First-principles data

Q: What does r2SCAN+rVV10 give for KHgAs (P63/mmc)?
A: The conventional cell volume (Z = 2) is 173.8 Å³.

Task: estimate the r2SCAN+D4 result for In3Ru (P42/mnm, tetragonal).
Answer: volume of the unit cell 356.6 Å³ and number of formula units Z 4

Task: estimate the HISS result for GeSi (Iba2, orthorhombic).
Answer: unit cell volume (16 atoms) 307.7 Å³

Q: What does r2SCAN give for MnSi2W4 (I4/mcm, tetragonal)?
A: The cell volume V is 793.0 Å³, the number of atoms in the cell is 56 and the volume per atom is 14.16 Å³.

Task: estimate the HSE06 result for GePRu2Y (I4mm, tetragonal).
Answer: cell volume (Z = 2) 163.7 Å³

Q: What does rSCAN give for TaW3 (Fm-3m)?
A: The volume of the conventional unit cell is 260.6 Å³ and the number of formula units Z is 4.

Task: estimate the r2SCAN+rVV10 result for Cu4Sn3Sb (P63/mmc).
Answer: unit cell volume (Z = 2) 296.2 Å³ and volume per atom 18.51 Å³

Q: What does r2SCAN+rVV10 give for PtTe (R-3m, rhombohedral)?
A: The unit-cell volume (hexagonal axes, 12 atoms) is 275.0 Å³.

Q: What does LDA give for Hg2Ge2Sb3As (C2)?
A: The cell volume V is 469.2 Å³ and the number of atoms in the cell is 16.

Task: estimate the r2SCAN result for GaMg3Pd (Pm, monoclinic).
Answer: cell volume (10 atoms) 184.4 Å³ and volume per atom 18.44 Å³

Task: estimate the r2SCAN+U result for wurtzite MnO (P63mc, hexagonal).
Answer: unit cell volume 53.20 Å³ and number of atoms in the cell 4

Q: What does r2SCAN+rVV10 give for LiS2Tl3 (C2/m, monoclinic)?
A: The cell volume is 637.2 Å³ and the number of formula units Z is 4.

Q: What does HSE06 give for NdPd2Sn2 (I4/mmm, tetragonal) (remark: doubtful: the cell isn't fully relaxed)?
A: The cell volume (10 atoms) is 227.1 Å³.

Task: estimate the r2SCAN+SOC result for AuC2GeMo4 (P-6m2, hexagonal).
Answer: volume of the unit cell 108.8 Å³ and number of atoms in the cell 8

Q: What does GAM give for AlBaLiZn (R3m, rhombohedral)?
A: The unit cell volume (hexagonal axes, 12 atoms) is 313.1 Å³.

Q: What does r2SCAN+rVV10 give for InS3Sc (Cmc21, orthorhombic)?
A: The unit cell volume is 465.4 Å³ and the number of formula units Z is 4.

Q: What does r2SCAN+rVV10 give for RbFe2Te3 (Cmcm)?
A: The unit cell volume is 753.6 Å³, the number of atoms in the cell is 24 and the volume per atom is 31.40 Å³.

Q: What does r2SCAN give for HfN2Ti (R-3m, rhombohedral)?
A: The unit cell volume (hexagonal axes) is 127.1 Å³, the number of formula units Z is 3 and the volume per atom is 10.59 Å³.

Q: What does PBEsol give for CuO (P42/mmc, tetragonal)?
A: The unit cell volume is 42.84 Å³, the number of atoms in the cell is 4 and the volume per atom is 10.71 Å³.

Q: What does r2SCAN give for Hg2NiO (R3m, rhombohedral)?
A: The cell volume (hexagonal axes, Z = 3) is 204.6 Å³ and the volume per atom is 17.05 Å³.

Task: estimate the LDA result for Cl2HfSe2 (P-1, triclinic).
Answer: cell volume V 233.3 Å³ and number of atoms in the cell 10

Q: What does PET-OMAD-S (machine-learned potential) give for Au2Cu2In3Sn (Pmm2)?
A: The cell volume is 152.5 Å³ and the number of atoms in the cell is 8.

Task: estimate the r2SCAN result for CsI3Sn (C2/m, monoclinic).
Answer: cell volume V (20 atoms) 990.2 Å³ and volume per atom 49.51 Å³

Task: estimate the PBEsol+D3(BJ) result for CsNSe (Amm2, orthorhombic).
Answer: conventional cell volume 148.7 Å³ and number of atoms in the cell 6

Task: estimate the r2SCAN+rVV10 result for GeP4Si2 (P-3m1, trigonal).
Answer: cell volume 136.8 Å³ and number of atoms in the cell 7

Q: What does r2SCAN give for Co2FePd3 (P-3m1, trigonal)?
A: The unit-cell volume (12 atoms) is 159.8 Å³.

Q: What does r2SCAN give for CsTaF6 (R-3)?
A: The unit cell volume (hexagonal axes) is 435.1 Å³ and the number of formula units Z is 3.

Task: estimate the r2SCAN result for Ga2H2Sr (P-3m1, trigonal).
Answer: conventional cell volume (5 atoms) 78.25 Å³

Q: What does SevenNet-0 (machine-learned potential) give for Ti2TaNbSe8 (C2/m)?
A: The cell volume (24 atoms) is 550.8 Å³.

Task: estimate the rMS-RPBEl result for CdIn2O6Si (R3, rhombohedral).
Answer: unit-cell volume (hexagonal axes, 30 atoms) 356.3 Å³ and volume per atom 11.88 Å³

Task: estimate the PBEsol result for PtTe2 (Pnnm, orthorhombic).
Answer: volume of the conventional unit cell (6 atoms) 151.5 Å³

Q: What does r2SCAN+rVV10 give for C10H7F2N3O (P-1, triclinic)?
A: The cell volume V (Z = 2) is 448.5 Å³.